We ran r2SCAN meta-GGA on alpha-CsHF$_{2}$ [I4/mcm] and found that its electron Fröhlich parameter α$_{e}$ is 4.92, its electron polaron binding energy E$_{p}$ is 237 meV, its polaron mass for electrons is 2.0 m₀, its hole polaron coupling constant (Froehlich alpha) is 12.7 and its average LO phonon energy is 45 meV.

When Mg$_{2}$Ta$_{2}$O$_{7}$ [P$\bar{1}$] is calculated with r2SCAN meta-GGA, the electron Fröhlich parameter α$_{e}$ is 3.82, the electron polaron binding energy E$_{p}$ is 304 meV, the polaron mass for electrons is 4.6 m₀, the hole polaron coupling constant (Froehlich alpha) is 4.83, the h⁺ polaron binding energy is 395 meV and the average LO phonon energy is 76 meV.

When Cu$_{2}$MgRh$_{4}$S$_{8}$ [R$\bar{3}$m] is calculated with r2SCAN meta-GGA, the electron Fröhlich parameter α$_{e}$ is 0.406, the electron polaron binding energy E$_{p}$ is 7.5 meV, the polaron mass for electrons is 0.62 m₀ and the average LO phonon energy is 18 meV.

When RuAsP [Pmn21] is calculated with r2SCAN meta-GGA, the electron Fröhlich parameter α$_{e}$ is 0.334, the electron polaron binding energy E$_{p}$ is 13 meV, the polaron mass for electrons is 0.77 m₀, the hole polaron coupling constant (Froehlich alpha) is 0.236, the h⁺ polaron binding energy is 9.5 meV and the hole polaron effective mass is 0.41 m₀.

When Ba4CaF10 [I4/m] is calculated with r2SCAN meta-GGA, the electron Fröhlich parameter α$_{e}$ is 4.10, the electron polaron binding energy E$_{p}$ is 193 meV, the polaron mass for electrons is 1.4 m₀ and the average LO phonon energy is 44 meV.

When rock-salt CsCl [Fm$\bar{3}$m] is calculated with r2SCAN+rVV10 and r2SCAN, the electron Fröhlich parameter α$_{e}$ is 3.76, the electron polaron binding energy E$_{p}$ is 79 meV, the polaron mass for electrons is 0.96 m₀, the hole polaron coupling constant (Froehlich alpha) is 10.6 and the average LO phonon energy is 20 meV.

We ran r2SCAN+rVV10 and r2SCAN on NH$_{4}$BeF$_{3}$ [P2$_{1}$/c] and found that its electron Fröhlich parameter α$_{e}$ is 4.76, its electron polaron binding energy E$_{p}$ is 267 meV, its polaron mass for electrons is 2.1 m₀ and its average LO phonon energy is 52 meV.

When Li$_{2}$ZnGeO$_{4}$ [Pmn2$_{1}$] is calculated with r2SCAN meta-GGA, the electron Fröhlich parameter α$_{e}$ is 1.44, the electron polaron binding energy E$_{p}$ is 114 meV, the polaron mass for electrons is 0.52 m₀, the hole polaron coupling constant (Froehlich alpha) is 4.80, the h⁺ polaron binding energy is 401 meV and the hole polaron effective mass is 18 m₀.